DFT results

formula  space group  method  result
In<sub>3</sub>IrPdTi<sub>3</sub>  P-6  r²SCAN+SOC  unit cell volume (8 atoms) 143.3 Å³
barium acetylide  P4<sub>2</sub>/mnm  r²SCAN+rVV10  unit cell volume 146.5 Å³; number of formula units Z 2